Computed values

KY5Ag4O10 (R-3m, #166) | GW (G₀W₀@r²SCAN) | theoretical bandgap energy 4.5 eV
Cs2Zn3O4 (C2/c, #15) | r²SCAN+rVV10 | average volume per atom 16 Å3/atom
Li2BN2 (Immm, #71) | r²SCAN | formation enthalpy -0.6 eV per atom
Sr2Ni5Si3 (P21/m) | r²SCAN+rVV10 | density ρ 5.43 g/cm^3 | E_compound − E_competing phases 62 meV/atom | cohesive energy of the solid 4.78 eV per atom | total DOS at the Fermi energy 0.46 per eV per atom